First-principles data

LiZr(CO3)(PO4) in P21 by r2SCAN => me* along b 2.5 mₑ, electron effective mass along a 6.2 mₑ
yttrium scandium telluride Y3ScTe4 in Cmmm, No. 65 by r2SCAN+rVV10 => reflectance at 450 nm 13 %, reflectance at 550 nm 20 %, reflectance at 633 nm 44 %, reflectance at 650 nm 48 %
cesium potassium rubidium telluride CsKRb2Te2 in P-3m1, No. 164 by vdW-DF => formation energy per atom -1.2 eV per atom
MoPt2-type VPt2 by r2SCAN => Drude plasma energy ħΩ_p 4.13 eV, rms band velocity at the Fermi level 4.28 ×10⁵ m/s, ρ0λ product 14.7 ×10⁻¹⁶ Ω m², minimum plasma frequency 3.07 eV, largest principal plasma frequency 5.25 eV, ρλ product along the best axis 10.4 ×10⁻¹⁶ Ω m²
Zr2N2S(0001) (P6_3/mmc)/GST124(0001) (R-3m) by r2SCAN+rVV10 with HSE06 band edges => VBO (Zr2N2S relative to GeSb2Te4) -0.83 eV
titanium nitride Ti4N in Cmmm, No. 65, (010) surface by r2SCAN => WF 3.9 eV
V2AlC on SiGe(110) by r2SCAN => specific interface energy γi 0.79 J m⁻²
alpha-alumina in R-3c, No. 167, C incorporated on the Al sublattice neighboring C incorporated on the Al sublattice by PBE0 (remark: the host may rearrange around C_Al–C_Al(0); C_Al–C_Al(0) may not be converged) => complex binding energy for C_Al^{0} + C_Al^{0} -> (C_Al-C_Al)^{0} (energy cost of separating the pair) 5.31 eV